Calculated properties

| Compound | Symmetry | Method | Remark | Result |
|---|---|---|---|---|
| Si | P63/mmc | PET-OMAD-S (machine-learned potential) | - | conventional cell volume (4 atoms) 55.89 Å³ |
| orthorhombic yttrium gallium arsenide Y2GaAs | Cmcm, orthorhombic | DFT-r2SCAN | - | conventional cell volume 392.5 Å³; number of atoms in the cell 16; volume per atom 24.53 Å³ |
| monoclinic GeSSe9Ti4 | Cm, monoclinic | rev-vdW-DF2 | - | unit cell volume 647.9 Å³; number of formula units Z 2 |
| orthorhombic CN2OSe2 | P2_12_12_1, orthorhombic | r²SCAN+D3(BJ) | - | unit-cell volume 435.7 Å³; number of formula units Z 4 |
| orthorhombic Mg2S3SeTe4Zn6 | Fmm2, orthorhombic | SevenNet-l3i5 (machine-learned potential) | - | volume of the unit cell (64 atoms) 1667 Å³ |
| rhombohedral Mg2S5Se2Sn5 | R3m, rhombohedral | DFT-r2SCAN | - | unit-cell volume (hexagonal axes) 983.4 Å³; number of atoms in the cell 42; volume per atom 23.41 Å³ |
| cubic Ba2GeO6Zr | Fm-3m, cubic | rigid-ion Morse (force field) | - | conventional cell volume (Z = 4) 529.5 Å³; volume per atom 13.24 Å³ |
| tetragonal intermetallic CaAu4ZnIn | I-4m2, tetragonal | SevenNet-l3i5 (machine-learned potential) | - | cell volume V (14 atoms) 283.2 Å³ |
| triclinic sodium lithium niobium selenide NaLi2NbSe4 | P-1, triclinic | r²SCAN+rVV10 | - | unit cell volume (16 atoms) 347.5 Å³; volume per atom 21.72 Å³ |
| BiS2 | C2/m | rev-vdW-DF2 | - | unit cell volume (24 atoms) 576.0 Å³; volume per atom 24.00 Å³ |
| trigonal intermetallic Ag2InSn | P3m1, trigonal | DFT-PBEsol | - | unit-cell volume (8 atoms) 168.0 Å³ |
| orthorhombic BiLa2Mg2OSb | Cmcm, orthorhombic | DFT-r2SCAN | - | cell volume (Z = 4) 671.6 Å³ |
| tetragonal cobalt nickel silicide CoNi3Si8 | P4/mmm, tetragonal | GFN1-xTB (tight binding) | doubtful: it relaxed to a cell whose proportions differ from the given one's by over 8% | conventional cell volume 176.0 Å³; number of formula units Z 1 |
| cubic ordered Sn0.125Ge0.875 | P-43m, cubic | DFT-PBE | - | volume of the conventional unit cell (8 atoms) 203.4 Å³ |
| orthorhombic C4MoSi3 | Fmm2, orthorhombic | GAM | - | cell volume 358.9 Å³; number of formula units Z 4 |
| monoclinic Au2BaI2O4Sr3 | Cm, monoclinic | DFT-PBEsol | - | unit cell volume 599.4 Å³; number of formula units Z 2 |